Calculated properties

CuInO2 in P3m1 / revPBE / conventional cell volume (Z = 1): 59.94 Å³ / volume per atom: 14.99 Å³
Mg3La4Y in P4/mmm / DFT (r2SCAN) / unit-cell volume (8 atoms): 261.1 Å³ / volume per atom: 32.64 Å³
AgCu2AuSn2 in I4mm / PET-OMat-S (machine-learned potential) / volume of the unit cell: 224.8 Å³ / number of atoms in the cell: 12
InAlS3 in R3c / DFT (PBE) / unit cell volume (hexagonal axes, 30 atoms): 597.3 Å³ / volume per atom: 19.91 Å³
Ba8NBi4F in C2/m / DFT-LDA / unit cell volume: 1009 Å³ / number of atoms in the cell: 28
W2ReMoSn2 in Cmcm / SevenNet-l3i5 (machine-learned potential) / cell volume V (24 atoms): 464.8 Å³
KY4Ge5 in Cmcm / DFT (r2SCAN) / volume of the conventional unit cell (40 atoms): 973.2 Å³
Pd2Ni13 in P-1 / PET-OMat-S (machine-learned potential) / unit-cell volume: 171.6 Å³ / number of atoms in the cell: 15
Mg2TiO4 in Pbam / PET-MAD-S 1.6 (machine-learned potential) / unit cell volume (Z = 2): 142.5 Å³
InGa3S4 in P3m1 / DFT-LDA / unit cell volume: 173.4 Å³ / number of formula units Z: 1
SrNi2Si2N in I4/mmm / PET-OMat-S (machine-learned potential) / cell volume V (Z = 2): 176.4 Å³
RhCu3 in Cmmm / DFT (PBEsol) / unit cell volume: 96.91 Å³ / number of formula units Z: 2
Pb2ZrTiO6 in Fm-3m / DFT (PBE) / unit cell volume: 539.0 Å³ / number of atoms in the cell: 40
MgCu3O4 in P4mm / DFT-LDA / unit-cell volume: 85.25 Å³ / number of formula units Z: 1
Ta2Se5 in Pmm2 / DFT (PBEsol) / unit cell volume (14 atoms): 357.0 Å³
YAlSi in P4/nmm / PET-OMat-S (machine-learned potential) / conventional cell volume (Z = 2): 117.7 Å³
BeZnSnSiP4 in I-4 / DFT (r2SCAN) / volume of the conventional unit cell: 311.9 Å³ / number of formula units Z: 2 / volume per atom: 19.49 Å³
CsHP2MoO9 in P2_1/c / DFT (PBEsol) / conventional cell volume: 880.8 Å³ / number of formula units Z: 4 / volume per atom: 15.73 Å³
LaAcCl6 in P-3 / r²SCAN+rVV10 / cell volume: 438.9 Å³ / number of atoms in the cell: 16
In3Se2S2 in C2/m / DFT (r2SCAN) / conventional cell volume: 704.2 Å³ / number of atoms in the cell: 28
Sn3OS2 in Cmcm / r²SCAN+rVV10 / unit cell volume (24 atoms): 547.2 Å³
AgO4I in I-42m / SevenNet-l3i5 (machine-learned potential) / unit cell volume: 213.7 Å³ / number of atoms in the cell: 12
cubic KZnF3 / DFT (PBEsol) / volume of the conventional unit cell (5 atoms): 66.30 Å³
Ba4Zr2SnPbO12 in I4/mmm / MACE-MPA-0 (machine-learned potential) / unit-cell volume (40 atoms): 619.2 Å³ / volume per atom: 15.48 Å³
BaAg2Se2 in I4/mmm / r²SCAN+rVV10 / volume of the unit cell (10 atoms): 245.2 Å³
TiW3 in Ama2 / optB88-vdW / cell volume V: 260.8 Å³ / number of formula units Z: 4 / volume per atom: 16.30 Å³
V2Si2O7 in P-1 / r²SCAN+U / cell volume V (11 atoms): 118.8 Å³ / volume per atom: 10.80 Å³
LaAu2F8 in I422 / DFT (r2SCAN) / cell volume: 365.6 Å³ / number of formula units Z: 2
Sr3CrN3 in P6_3/m / PET-OMat-S (machine-learned potential) / cell volume: 284.0 Å³ / number of atoms in the cell: 14
ScIr32In15B32 in C2/m / DFT (r2SCAN) / volume of the conventional unit cell (Z = 2): 2016 Å³
Sc2InAl2N5 in R3m / DFT (r2SCAN) / unit cell volume (hexagonal axes): 311.7 Å³ / number of atoms in the cell: 30
zinc blende GaSb in F-43m / PET-OMat-S (machine-learned potential) / cell volume V (8 atoms): 240.2 Å³